Compound, Symmetry, Functional, Result
VSc2Te5, C2/m, r2SCAN+rVV10, volume of the conventional unit cell 908.2 Å³; number of atoms in the cell 32
Zn3CuMg, Cm, r²SCAN, volume of the conventional unit cell (Z = 30) 2204 Å³; volume per atom 14.69 Å³
PdSrLiH3, P6_3/mmc, r²SCAN, volume of the conventional unit cell (12 atoms) 157.7 Å³
LuZr3N4, Pm-3m, OFR2, volume of the conventional unit cell 97.05 Å³; number of atoms in the cell 8
Al4TeSe2S, P3m1, PBE+D3(BJ), volume of the conventional unit cell 201.0 Å³; number of formula units Z 1
Tl3Mg5Tm, I4mm, r²SCAN, volume of the conventional unit cell 422.5 Å³; number of formula units Z 2
CrOCl, P2/c, rev-vdW-DF2, volume of the conventional unit cell (6 atoms) 93.45 Å³
Ag2Pb2O3, I4/mmm, r2SCAN+rVV10, volume of the conventional unit cell 269.6 Å³; number of formula units Z 2; volume per atom 19.26 Å³
vacancy-ordered double perovskite SnRb2Cl6, -, PET-OMat-S (machine-learned potential), volume of the conventional unit cell 1141 Å³; number of atoms in the cell 36; volume per atom 31.70 Å³
Li3As, Pm-3m, SCAN, volume of the conventional unit cell 61.21 Å³; number of atoms in the cell 4
Pb3SnTe4, Pm-3m, PBEsol, volume of the conventional unit cell (8 atoms) 262.7 Å³
SiTeS, I2_12_12_1, PET-OMAD-S (machine-learned potential), volume of the conventional unit cell 327.2 Å³; number of atoms in the cell 12; volume per atom 27.26 Å³